tetragonal YNbO4 in I41/a, Y vacancy; r2SCAN with HSE06 band edges (remark: further charges may be stable); zero-phonon line (ZPL) for electron capture at q = +1 4.10 eV; reorganisation energy λ for electron capture by a centre of charge +1 3.15 eV
Ba₄In₂Te₂Se₅ in #127, Mg_{In} defect; r2SCAN+rVV10 with HSE06 band edges (remark: further charges may be stable); zero-phonon line (ZPL) for electron capture at q = 0 2.26 eV; reorganisation energy λ for electron capture by a centre of charge 0 0.46 eV; average vibrational quantum for electron capture by a centre of charge 0 15 meV; lower bound on the electron–phonon coupling strength (Huang–Rhys S) for electron capture at defect charge 0 29.5; configuration-coordinate crossing-point barrier for electron capture by the 0 charge state 1.78 eV; Eem (radiative e⁻ capture, initial charge 0) 1.80 eV
MgZn₃Se₄ in #215, Seᵢ defect; r2SCAN with HSE06 band edges (remark: further charges may be stable); zero-phonon line (ZPL) for electron capture at q = +2 2.23 eV; reorganisation energy λ for electron capture by a centre of charge +2 0.90 eV; Eem (radiative e⁻ capture, initial charge +2) 1.34 eV; PL FWHM (300 K, electron capture, initial charge +2) 0.52 eV
tetragonal perovskite barium titanium oxide, N_{O} defect, Wyckoff site 2c, atomic coordinates 0.5, 0, 0.52; r2SCAN with HSE06 band edges (remark: By its imaginary polar vibration the perfect crystal would distort at 0 K, and these numbers are for the undistorted form); zero-phonon line (ZPL) for electron capture at q = 0 1.84 eV; reorganisation energy λ for electron capture by a centre of charge 0 1.03 eV; average vibrational quantum for electron capture by a centre of charge 0 59 meV; lower bound on the electron–phonon coupling strength (Huang–Rhys S) for electron capture at defect charge 0 17.6; configuration-coordinate crossing-point barrier for electron capture by the 0 charge state 0.16 eV; Eem (radiative e⁻ capture, initial charge 0) 0.81 eV
AlVO₄ (aluminum orthovanadate) in #12, Mg_{Al} defect; r2SCAN with HSE06 band edges; zero-phonon line (ZPL) for electron capture at q = 0 3.12 eV; reorganisation energy λ for electron capture by a centre of charge 0 0.85 eV; average vibrational quantum for electron capture by a centre of charge 0 71 meV; lower bound on the electron–phonon coupling strength (Huang–Rhys S) for electron capture at defect charge 0 11.9; configuration-coordinate crossing-point barrier for electron capture by the 0 charge state 1.51 eV; Eem (radiative e⁻ capture, initial charge 0) 2.27 eV
La₄Al₂O₉ in #14, Oᵢ defect; r2SCAN with HSE06 band edges (remark: further charges may be stable); zero-phonon line (ZPL) for electron capture at q = 0 3.09 eV
Zn₃BeTe₄ in #121, Teᵢ defect; r2SCAN+rVV10 with HSE06 band edges (remark: further charges may be stable); ZPL position for hole capture by a center of charge -2 2.27 eV; Franck–Condon relaxation energy on hole trapping by the -2 charge state 0.85 eV; average phonon energy ⟨ħω⟩ for hole trapping at a defect of charge -2 12 meV; lower bound on the HR factor for hole capture at charge -2 70.9; classical hole capture barrier (q = -2) 0.59 eV; PL peak position for radiative hole capture by the -2 charge state 1.41 eV
β-gallia, Ir_{Ga} defect, 4i position, fractional coordinates 0.34, 0, 0.19; HSE06; ZPL position for hole capture by a center of charge 0 2.22 eV; Franck–Condon relaxation energy on hole trapping by the 0 charge state 0.73 eV; average phonon energy ⟨ħω⟩ for hole trapping at a defect of charge 0 79 meV; lower bound on the HR factor for hole capture at charge 0 9.3; classical hole capture barrier (q = 0) 0.76 eV; PL peak position for radiative hole capture by the 0 charge state 1.49 eV
Hf3TiO8 in P-1, interstitial Ti; r2SCAN with HSE06 band edges (remark: further charges may be stable); zero-phonon line (ZPL) for electron capture at q = +4 2.56 eV; reorganisation energy λ for electron capture by a centre of charge +4 1.03 eV; average vibrational quantum for electron capture by a centre of charge +4 66 meV; configuration-coordinate crossing-point barrier for electron capture by the +4 charge state 0.57 eV; Eem (radiative e⁻ capture, initial charge +4) 1.53 eV; PL FWHM (300 K, electron capture, initial charge +4) 0.66 eV
LiTiF5 in C2/c, Al on Ti's site; r2SCAN with HSE06 band edges (remark: further charges may be stable); zero-phonon line (ZPL) for electron capture at q = 0 2.93 eV; reorganisation energy λ for electron capture by a centre of charge 0 2.22 eV; average vibrational quantum for electron capture by a centre of charge 0 64 meV; lower bound on the electron–phonon coupling strength (Huang–Rhys S) for electron capture at defect charge 0 34.7; configuration-coordinate crossing-point barrier for electron capture by the 0 charge state 0.06 eV
hexagonal antiperovskite Ba3SbN in P63/mmc, N vacancy; r2SCAN+rVV10 with HSE06 band edges (remark: further charges may be stable); ZPL position for hole capture by a center of charge +1 1.09 eV; Franck–Condon relaxation energy on hole trapping by the +1 charge state 0.27 eV; average phonon energy ⟨ħω⟩ for hole trapping at a defect of charge +1 24 meV; lower bound on the HR factor for hole capture at charge +1 10.9; classical hole capture barrier (q = +1) 0.64 eV; PL peak position for radiative hole capture by the +1 charge state 0.83 eV
orthorhombic perovskite YGaO₃, Y_{Ga} defect; r2SCAN with HSE06 band edges; zero-phonon line (ZPL) for electron capture at q = +1 5.00 eV; reorganisation energy λ for electron capture by a centre of charge +1 1.38 eV; average vibrational quantum for electron capture by a centre of charge +1 50 meV; lower bound on the electron–phonon coupling strength (Huang–Rhys S) for electron capture at defect charge +1 27.6; configuration-coordinate crossing-point barrier for electron capture by the +1 charge state 2.37 eV; Eem (radiative e⁻ capture, initial charge +1) 3.62 eV
Na₄MgTeO₆ in #5, F_{O} defect, Wyckoff site 4c, atomic coordinates 0.24, 0.35, 0.71; r2SCAN with HSE06 band edges; ZPL position for hole capture by a center of charge 0 3.32 eV; Franck–Condon relaxation energy on hole trapping by the 0 charge state 1.58 eV; average phonon energy ⟨ħω⟩ for hole trapping at a defect of charge 0 57 meV; lower bound on the HR factor for hole capture at charge 0 27.6; classical hole capture barrier (q = 0) 0.48 eV; PL peak position for radiative hole capture by the 0 charge state 1.74 eV
alpha-strontium carbodiimide, P_{N} defect, Wyckoff site 4c, atomic coordinates 0.42, 0.25, 0.32; r2SCAN with HSE06 band edges (remark: further charges may be stable); zero-phonon line (ZPL) for electron capture at q = +1 3.83 eV; reorganisation energy λ for electron capture by a centre of charge +1 0.80 eV; average vibrational quantum for electron capture by a centre of charge +1 61 meV; lower bound on the electron–phonon coupling strength (Huang–Rhys S) for electron capture at defect charge +1 13.1; configuration-coordinate crossing-point barrier for electron capture by the +1 charge state 2.87 eV; Eem (radiative e⁻ capture, initial charge +1) 3.03 eV
Al4GeO8 in C2/m, F on O's site, site 4i at 0.17 0 0.22; r2SCAN with HSE06 band edges; ZPL position for hole capture by a center of charge -1 4.85 eV; Franck–Condon relaxation energy on hole trapping by the -1 charge state 1.76 eV; average phonon energy ⟨ħω⟩ for hole trapping at a defect of charge -1 61 meV; lower bound on the HR factor for hole capture at charge -1 29.1; classical hole capture barrier (q = -1) 1.35 eV; PL peak position for radiative hole capture by the -1 charge state 3.09 eV
Li₃BO₃ (trilithium borate) in #14, Co_{Li} defect, atomic position 4e: 0.01, 0.23, 0.48; r2SCAN with HSE06 band edges; ZPL position for hole capture by a center of charge 0 3.74 eV; Franck–Condon relaxation energy on hole trapping by the 0 charge state 1.53 eV; average phonon energy ⟨ħω⟩ for hole trapping at a defect of charge 0 73 meV; lower bound on the HR factor for hole capture at charge 0 21.1; PL peak position for radiative hole capture by the 0 charge state 2.21 eV